Calculated properties

SevenNet-0+D3(BJ) (machine-learned potential) run on PtHfO4 in I41md, #109 finished: unit-cell volume = 288.7 Å³, number of atoms in the cell = 24
r2SCAN+rVV10 run on PbS2 (lead(IV) sulfide) in P-3m1, #164 finished: volume of the conventional unit cell = 72.84 Å³, number of atoms in the cell = 3
OFR2 run on AuPt2Y2Ca in I4mm, #107 finished: volume of the conventional unit cell (24 atoms) = 513.1 Å³
MACE-MPA-0 (machine-learned potential) run on Al4CdP4Se in R3m, #160 finished: volume of the unit cell (hexagonal axes, Z = 3) = 664.0 Å³
DFT-PBEsol run on RbAuCl4 (rubidium tetrachloroaurate) in C2/c, #15 finished: volume of the conventional unit cell (Z = 4) = 700.3 Å³
r2SCAN+rVV10 run on 3R-WS2 in R3m finished: cell volume V (hexagonal axes, Z = 3) = 163.2 Å³
DFT (r2SCAN) run on Sn3PbTe3Se in Amm2, #38 finished: unit-cell volume (16 atoms) = 514.4 Å³, volume per atom = 32.15 Å³
DFT (LDA) run on MgBaLi4Si2 in Pmm2, #25 finished: unit-cell volume = 159.0 Å³, number of atoms in the cell = 8
DFT-PBE run on KBH4 in P42/nmc finished: cell volume V (12 atoms) = 150.5 Å³
PET-OMAD-S (machine-learned potential) run on Cd4Se3S in P-43m finished: unit-cell volume = 218.1 Å³, number of formula units Z = 1
DFT (r2SCAN) run on PdNbSi in Pnma, #62 finished: cell volume = 180.7 Å³, number of atoms in the cell = 12
PBE+D3(BJ) run on ScI3 (scandium iodide) in P-31m, #162 finished: unit cell volume (8 atoms) = 295.6 Å³
SevenNet-l3i5 (machine-learned potential) run on PbSrTl2Br6 in R3, #146 finished: cell volume (hexagonal axes) = 1217 Å³, number of formula units Z = 3, volume per atom = 40.58 Å³
r2SCAN+rVV10 run on ZrSiBi in P4/nmm finished: unit cell volume = 128.1 Å³, number of atoms in the cell = 6
vdW-DF-cx run on Ta2CTe2 in P3m1, #156 finished: unit-cell volume (Z = 1) = 96.45 Å³, volume per atom = 19.29 Å³
DFT-PBE run on ordered MgZnSn0.5Si0.5O4 in Imm2, #44 finished: volume of the unit cell = 305.5 Å³, number of atoms in the cell = 28
vdW-DF3-opt2 run on C10F8 in P21/c finished: cell volume V = 426.2 Å³, number of atoms in the cell = 36, volume per atom = 11.84 Å³
DFT-PBEsol run on ScTaO4 (scandium tantalate) in P-4m2, #115 finished: volume of the unit cell = 62.31 Å³, number of atoms in the cell = 6
DFT (LDA) run on Ta2O5 (tantalum pentoxide) in C2/m, #12 finished: volume of the conventional unit cell (Z = 2) = 183.7 Å³
r2SCAN+D3(BJ) run on AlBNP in P-6m2 finished: unit cell volume = 62.42 Å³, number of formula units Z = 1
DFT (r2SCAN) run on MgIn2SiN4 in P21/c finished: volume of the unit cell (32 atoms) = 421.4 Å³, volume per atom = 13.17 Å³
DFT-PBEsol run on RhYC2 in Amm2, #38 finished: conventional cell volume = 103.8 Å³, number of atoms in the cell = 8
DFT (LDA) run on YV2CoH6 in Amm2 finished: volume of the unit cell (20 atoms) = 152.0 Å³, volume per atom = 7.600 Å³
DFT-PBEsol run on phi-AgIn2 in I4/mcm finished: unit-cell volume (12 atoms) = 261.3 Å³, volume per atom = 21.78 Å³